Calculated properties

Sr4ZrPb3O12 in P-1, +1.6% biaxial strain in the (010) plane | r²SCAN | longest distance from Sr to its first shell of neighbours: 3.013 Å | strain normal to the (010) plane: -1.364 %